First-principles data

We ran GFN1-xTB (tight binding) on monoclinic Sn2GeSi [C2] and found that its VRH shear modulus G is 25.26 GPa, its Young's modulus (Voigt–Reuss–Hill average) is 67.46 GPa, its Poisson's ratio (Voigt–Reuss–Hill average) is 0.335, its theoretical Vickers hardness (Hv, empirical model) is 3.815 GPa, its longitudinal wave velocity of the polycrystalline aggregate is 4.465 km s⁻¹ and its shear sound speed (polycrystalline) is 2.223 km s⁻¹.
When TaNb3AsSb3 [Pmm2] is calculated with PET-OMat-S (machine-learned potential), the VRH shear modulus G is 65.48 GPa, the Young's modulus (Voigt–Reuss–Hill average) is 169.3 GPa, the Poisson's ratio (Voigt–Reuss–Hill average) is 0.293, the longitudinal wave velocity of the polycrystalline aggregate is 4.974 km s⁻¹, the shear sound speed (polycrystalline) is 2.692 km s⁻¹ and the Debye characteristic temperature from elastic data is 325.9 K.
When orthorhombic Si2AsP [Amm2] is calculated with PET-MAD-S 1.6 (machine-learned potential), the VRH shear modulus G is 55.74 GPa, the Young's modulus (Voigt–Reuss–Hill average) is 138.5 GPa, the Poisson's ratio (Voigt–Reuss–Hill average) is 0.242, the longitudinal wave velocity of the polycrystalline aggregate is 6.458 km s⁻¹, the shear sound speed (polycrystalline) is 3.765 km s⁻¹ and the Debye characteristic temperature from elastic data is 482.5 K.
We ran EAM (force field) on cubic NiPt [P213] (remark: doubtful: the cell is unstable against strain in DFT) and found that its VRH shear modulus G is 12.92 GPa, its Young's modulus (Voigt–Reuss–Hill average) is 38.01 GPa, its elastic constant C11 is 232.7 GPa, its elastic constant C12 is 216.4 GPa, its elastic constant C44 is 17.58 GPa and its Poisson's ratio (Voigt–Reuss–Hill average) is 0.471.
When tetragonal PbHgCu2Te4 [I-42m] is calculated with PET-OMAD-S (machine-learned potential), the VRH shear modulus G is 13.35 GPa, the Young's modulus (Voigt–Reuss–Hill average) is 36.57 GPa, the elastic constant C11 is 57.92 GPa, the elastic constant C12 is 41.12 GPa, the elastic constant C13 is 41.11 GPa and the elastic constant C33 is 58.67 GPa.
When tetragonal PbTiBa2O6 [P4/mmm] is calculated with GGA-PBEsol, the VRH shear modulus G is 86.00 GPa, the Young's modulus (Voigt–Reuss–Hill average) is 214.9 GPa, the elastic constant C11 is 267.0 GPa, the elastic constant C12 is 83.84 GPa and the elastic constant C13 is 80.84 GPa.
We ran r2SCAN meta-GGA on monoclinic GaAl2Li3S6 [Cm] and found that its VRH shear modulus G is 19.67 GPa, its Young's modulus (Voigt–Reuss–Hill average) is 53.51 GPa, its maximum zone-centre phonon frequency ω_max of the modelled cell is 482.4 1/cm, its Poisson's ratio (Voigt–Reuss–Hill average) is 0.360, its longitudinal wave velocity of the polycrystalline aggregate is 5.825 km s⁻¹ and its shear sound speed (polycrystalline) is 2.722 km s⁻¹.
When tetragonal Nb12Ti2Ta [I4/m] is calculated with SevenNet-0 (machine-learned potential), the VRH shear modulus G is 8.05 GPa, the Young's modulus (Voigt–Reuss–Hill average) is 23.75 GPa, the elastic constant C11 is 183.2 GPa, the elastic constant C12 is 163.2 GPa, the elastic constant C13 is 149.1 GPa and the elastic constant C33 is 198.5 GPa.
We ran PET-OMat-S (machine-learned potential) on rhombohedral Cd2BO3F [R-3c] and found that its VRH shear modulus G is 9.36 GPa, its Young's modulus (Voigt–Reuss–Hill average) is 26.74 GPa, its elastic constant C11 is 106.6 GPa, its elastic constant C12 is 58.30 GPa, its elastic constant C13 is 50.60 GPa and its elastic constant C33 is 59.92 GPa.
We ran PET-OMAD-S (machine-learned potential) on tetragonal TiGeO4 [I-4m2] and found that its VRH shear modulus G is 67.88 GPa, its Young's modulus (Voigt–Reuss–Hill average) is 181.9 GPa, its maximum zone-centre phonon frequency ω_max of the modelled cell is 789.9 1/cm, its mixing energy relative to TiO2 and GeO2 in the I41/amd structure is 21.69 meV per atom, its Poisson's ratio (Voigt–Reuss–Hill average) is 0.340 and its longitudinal wave velocity of the polycrystalline aggregate is 7.772 km s⁻¹.
We ran MACE-MPA-0 (machine-learned potential) on orthorhombic MoNbSi4C6 [Pmm2] (remark: doubtful: the cell is unstable against strain in DFT) and found that its VRH shear modulus G is 83.84 GPa, its Young's modulus (Voigt–Reuss–Hill average) is 219.8 GPa, its Poisson's ratio (Voigt–Reuss–Hill average) is 0.311, its longitudinal wave velocity of the polycrystalline aggregate is 8.199 km s⁻¹, its shear sound speed (polycrystalline) is 4.293 km s⁻¹ and its Debye characteristic temperature from elastic data is 636.1 K.
When tetragonal Ga2Hf6Si [P4/mmm] is calculated with MACE-MPA-0 (machine-learned potential), the VRH shear modulus G is 22.37 GPa, the Young's modulus (Voigt–Reuss–Hill average) is 62.64 GPa, the elastic constant C11 is 191.2 GPa, the elastic constant C12 is 37.32 GPa, the elastic constant C13 is 82.91 GPa and the elastic constant C33 is 151.3 GPa.